Calculated properties

1. monoclinic tristrontium diphosphide (Sr$_{3}$P$_{2}$) in C2/m: r2SCAN ΔE$_{f}$ -1.28 eV atom⁻¹; vs observed: Sr3P2 (phase not stated): formation enthalpy -152 kcal/mol (298 K)